DFT results

Within r2SCAN, AgCuSb (No. 139) is found to have a CIELAB lightness of 78, a color coordinate a* of 1, a b* coordinate in CIELAB colour space of 0.00 and a chroma C* of 1.
Within PET-OMat-S+D3(BJ) (machine-learned potential), Cd<sub>2</sub>BeSe<sub>3</sub> (No. 156) is found to have a lowest optical-branch frequency at the BZ center (negative for an imaginary mode) of 22.43 cm⁻¹.
AgSbH6 (Fm-3m) was studied in rSCAN, where its DOS near E<sub>F</sub> (about ±0.4 eV) equals 0.128 states/eV per atom.
Within r2SCAN+rVV10, the (10-10) facet of CdSr<sub>2</sub>O<sub>3</sub> (No. 164) (thickness t = 12.3 Å) is found to have a VBM depth below vacuum of 3.97 eV.
Ba2Zn6Sn3 (P-62m) was studied in r2SCAN, where its hyperbolic spectral bandwidth Δ(ħω) equals 0.07 eV and its mean imaginary part of the interband dielectric function from 800 to 2500 nm equals 19.
Within HSE06, BiPb<sub>2</sub>NaO<sub>6</sub> (No. 146) is found to have a volume per atom of 14.4 Å^3/atom.
TlUO<sub>8</sub>HSe<sub>2</sub> (No. 14) was studied in r2SCAN, where its hull distance equals 0.0 meV per atom, its E<sub>coh</sub> equals 4.55 eV per atom, its density equals 5.63 g/cm³ and its energy of formation including the spin-orbit interaction equals -1.642 eV per atom.
Within MEAM (force field), Ni<sub>7</sub>Pt (No. 187) ((0001) in-plane biaxial strain of +2.4%) is found to have a total energy per atom referenced to zero strain of 15.11 meV per atom and a ⟨σ<sub>∥</sub>⟩ (tension positive) of 8.207 GPa.
PbBAsO<sub>5</sub> (No. 144) was studied in r2SCAN, where its specific heat at constant volume at 298 K equals 0.360 kJ/(kg K).
Ir<sub>8</sub>La<sub>3</sub>Ca (No. 160) was studied in r2SCAN, where its distance between nearest iridium atoms equals 2.69 Å, its nearest-neighbour La–Ir distance equals 3.12 Å and its nearest-neighbour Ca–Ir distance equals 3.15 Å.
Zn<sub>17</sub>Ca<sub>2</sub> (No. 166) was studied in r2SCAN, where its bulk modulus equals 80 GPa.
S incorporated on the F sublattice in cesium hexafluorohafnate (No. 164) was studied in HSE06 (remark: further charges may be stable), where its (3+/+) CTL above the VBM equals 2.70 eV, its (3+/+) CTL below the CBM equals 6.88 eV, its (+/0) CTL above the VBM equals 3.96 eV, its (+/0) CTL below the CBM equals 5.61 eV, its (0/-) CTL above the VBM equals 5.35 eV and its (0/-) CTL below the CBM equals 4.23 eV.
EuNbO4 (C2/c) was studied in r2SCAN, where its 44 component of the elastic stiffness tensor in Voigt notation equals 56.3 GPa, its 55 component of the elastic stiffness tensor in Voigt notation equals 73.2 GPa, its 66 component of the elastic stiffness tensor in Voigt notation equals 53.0 GPa, its 15 component of the elastic stiffness tensor in Voigt notation equals 28.0 GPa, its 25 component of the elastic stiffness tensor in Voigt notation equals 0.2 GPa and its 35 component of the elastic stiffness tensor in Voigt notation equals -22.6 GPa.
CaFe<sub>2</sub>Sb<sub>2</sub>P<sub>6</sub>O<sub>24</sub> (No. 148) was studied in r2SCAN+U, where its 11 component of the elastic stiffness tensor in Voigt notation equals 127 GPa, its 12 component of the elastic stiffness tensor in Voigt notation equals 14.8 GPa, its 13 component of the elastic stiffness tensor in Voigt notation equals 60.5 GPa, its 33 component of the elastic stiffness tensor in Voigt notation equals 166 GPa, its 44 component of the elastic stiffness tensor in Voigt notation equals 63.0 GPa and its 14 component of the elastic stiffness tensor in Voigt notation equals -7.7 GPa.
Within r2SCAN, Ta2MoFe (P4/mmm) is found to have a formation energy of -0.09 eV per atom.
Within r2SCAN, HfZrPt (Fmmm) is found to have an unscreened Drude ħω_p of 2.93 eV, a smallest principal Drude plasma energy ħω_p of 2.78 eV, a lowest-energy plasmon of 15.68 eV, a plasmonic figure of merit −ε′/ε″ at 633 nm of 0.17, a percentage of solar radiation absorbed by an opaque slab of 39 % and a luminous transmittance of a 10 nm thick film of 24 %.
Within r2SCAN, Pt<sub>12</sub>Ni<sub>6</sub>Fe (No. 148) is found to have a ρλ along the worst axis of 15.5 ×10⁻¹⁶ Ω m² and a degree of spin polarization of the current of 44 %.
Within r2SCAN, Y<sub>3</sub>Ca (No. 187) is found to have an imaginary dielectric function ε<sub>2</sub> (interband only) at 3 eV of 7.7 and an imaginary dielectric function ε<sub>2</sub> (interband only) at 5 eV of 3.2.
Within MACE-MPA-0 (machine-learned potential), CuPdPtHf (No. 119) ((001) in-plane biaxial strain of +2.4%) (remark: without LO-TO splitting) is found to have a highest phonon wavenumber at q = 0 (without LO–TO splitting) of 162 cm⁻¹.
Rb2H2Se (C2/c) (on the lattice of Rb2H2Te) was studied in PBEsol, where its lowest optical-branch frequency at the BZ center (negative for an imaginary mode) equals -133.6 cm⁻¹, its average electronic part of the relative permittivity equals 3.426 and its directionally averaged long-wavelength refractive index equals 1.851.
Within TASK, ZnUBa<sub>2</sub>O<sub>6</sub> (No. 225) is found to have a computed energy band gap of 2.12 eV.
Sn<sub>2</sub>OF<sub>5</sub> (No. 12) was studied in r2SCAN, where its frequency of the most intense IR-active phonon equals 604 cm⁻¹, its IR intensity of the most intense mode equals 591 km/mol, its total IR intensity equals 2935 km/mol and its largest ω<sub>LO</sub> among the polar modes equals 693 cm⁻¹.
Within r2SCAN, Au<sub>7</sub>Rh (No. 225) is found to have an unscreened Drude ħω_p of 4.93 eV, a lowest-energy plasmon of 21.10 eV, a plasmonic figure of merit −ε′/ε″ at 633 nm of 1.0, a percentage of solar radiation absorbed by an opaque slab of 30 %, a luminous transmittance of a 10 nm thick film of 28 % and a mean imaginary part of the interband dielectric function from 800 to 2500 nm of 52.
Ca<sub>3</sub>Ba (No. 225) was studied in r2SCAN, where its bulk modulus equals 14 GPa.